With r²SCAN+rVV10, we obtain for PtHg2Cl7 (No. 2) a volume of the unit cell (20 atoms) of 506.2 Å³. Calculations on Pt2ZnNb (No. 123) with PET-OMat-S (machine-learned potential) yield a unit cell volume of 63.33 Å³ and a number of formula units Z of 1. Calculations on wurtzite MgTe (No. 186) with r²SCAN+D3(BJ) yield a cell volume of 132.5 Å³, a number of atoms in the cell of 4 and a volume per atom of 33.12 Å³. Calculations on NiAuS2 (No. 194) with PBEsol yield a volume of the conventional unit cell of 133.9 Å³ and a number of formula units Z of 2. Calculations on Ge7SSe3Te3 (No. 8) with r²SCAN yield a cell volume V (Z = 2) of 703.0 Å³. With PBEsol, we obtain for Cr3N (No. 187) a unit cell volume (Z = 1) of 38.94 Å³. Calculations on GaIn2AlO4F4 (No. 8) with r²SCAN yield a unit-cell volume (24 atoms) of 320.0 Å³. With r²SCAN+D4, we obtain for Pu2Te5 (No. 63) a unit cell volume of 849.5 Å³ and a number of atoms in the cell of 28.